Ta4Ir5 in I4/mmm | r2SCAN | absorption cross section per unit volume of a small sphere in water from 400 to 700 nm: 7.2 μm²/μm³ | absorption cross section per unit volume of a small sphere in water from 700 to 1350 nm: 3.4 μm²/μm³
Ba5V5O14 in C2 | r2SCAN+U | energy above the convex hull: 1 meV atom⁻¹ | density ρ: 5.57 g/cc
Cu2CdSnSe4 in Pmm2, +1.5% shear strain between [001] and [010] | PBEsol | density of states within about 0.2 eV of the Fermi energy: 0.097 states/eV per atom | strain-induced change in total energy: 0.479 meV atom⁻¹ | tangential stress: 0.425 GPa
B₄PAs₂Sb in R3m, +0.5% (112̄0) biaxial strain | HSE06 | cell length a: 3.426 Å | unit cell dimension c: 33.71 Å | density ρ: 5.042 g/cc | nearest-neighbor distance averaged over all atoms: 2.053 Å | minimum distance from P to its nearest neighbors: 1.934 Å | distance from phosphorus to the furthest atom in its first coordination sphere: 2.076 Å
Ca₄GeP₄ in P4₂/nmc, P interstitial (Pᵢ), at the chemical potential limit most favorable to the defect | r2SCAN with HSE06 band edges | E_form (EF at midgap): 1.71 eV
niobium rhodium antimonide NbRhSb in F4̄3m | r2SCAN + spin-orbit coupling | local orbital moment on Nb for spin quantisation along the a axis: -0.024 Bohr magnetons
orthorhombic Ca₂SiO₄(110)/monoclinic BiVO₄(110) | r2SCAN+rVV10 | ideal work of separation: 1.15 J m⁻² | minimum interfacial distance: 2.19 Å | dipole-induced potential shift at the interface: -2.27 eV
C15 LaRh₂ | RPBE | cell length a: 7.759 Å [experiment: a = 7.646 Å (C15, X-ray diffraction)]
K₂Na(NH₂)₃ in P4₂/m | r2SCAN | hole effective mass in the ab plane: 35 m_0 | mh* (∥ c): 7.1 m_0
sodium magnesium sulfide Na₂MgS₂ in Ibam | r2SCAN + spin-orbit coupling | valence-band spin-splitting energy: 0.00 meV | α (VB spin splitting): 0.00 eV Å | spin splitting ΔCB: 0.00 meV | spin-splitting parameter α of the conduction band: 0.00 eV Å
potassium calcium plutonium fluoride KCaPuF₆ in P3̄1c | r2SCAN+U | theoretical energy gap: 2.16 eV
Ba₂SnSe₂S₂ in P2₁/m | r2SCAN+rVV10 (remark: without LO-TO splitting) | top zone-centre optical mode: 370 cm-1